DFT results

With r2SCAN meta-GGA, we obtain for InCdAcO4 (space group P4_122, No. 91) a unit cell volume of 458.9 Å³, a number of formula units Z of 4 and a volume per atom of 16.39 Å³.
With PET-OMat-S (machine-learned potential), we obtain for Al8Co (space group I4/mmm, No. 139) a unit cell volume of 274.1 Å³ and a number of atoms in the cell of 18.
Calculations on wurtzite BP (space group P63mc) with GFN1-xTB (tight binding) yield a unit cell volume (4 atoms) of 47.93 Å³.
Calculations on KInSb4 (space group Pnma) with HSEsol yield a unit cell volume of 824.4 Å³ and a number of formula units Z of 4.
Calculations on SrTiNiAs2 (space group I-4m2) with DFT (PBEsol) yield a unit cell volume (Z = 2) of 196.2 Å³.
Calculations on ZnHgSe2 (space group P3m1, No. 156) with DFT (PBEsol) yield a unit cell volume of 102.3 Å³ and a number of formula units Z of 1.
With r2SCAN meta-GGA, we obtain for RuRhNi3Al5 (space group P4mm) a unit cell volume (Z = 1) of 123.8 Å³.
With r2SCAN meta-GGA, we obtain for AgGdOSe (space group P4/nmm, No. 129) a unit cell volume (8 atoms) of 149.0 Å³ and a volume per atom of 18.62 Å³.
Calculations on PbSn2Nb2TiZr3 (space group Amm2, No. 38) with r2SCAN meta-GGA yield a unit cell volume (Z = 2) of 385.4 Å³.
Calculations on KCu2H3P2O8F2 (space group C2/m) with r2SCAN meta-GGA yield a unit cell volume (36 atoms) of 397.4 Å³.
Calculations on ScBO (space group P-3m1) with r²SCAN+rVV10 yield a unit cell volume of 71.34 Å³ and a number of formula units Z of 2.
With DFT (PBEsol), we obtain for KAcO2 (space group P63/mmc) a unit cell volume (Z = 2) of 159.0 Å³ and a volume per atom of 19.88 Å³.
With DFT (PBEsol), we obtain for Ga2Ag2La (space group I4/mmm, No. 139) a unit cell volume of 204.0 Å³ and a number of atoms in the cell of 10.
Calculations on Ni2VSi (space group P2_1/m, No. 11) with r2SCAN meta-GGA yield a unit cell volume (Z = 2) of 91.57 Å³ and a volume per atom of 11.45 Å³.
Calculations on 2H-InAs with PBE+D3(BJ) yield a unit cell volume (Z = 2) of 113.7 Å³.
Calculations on La5Ge3N (space group P6_3/mcm, No. 193) with r²SCAN+rVV10 yield a unit cell volume of 473.6 Å³ and a number of atoms in the cell of 18.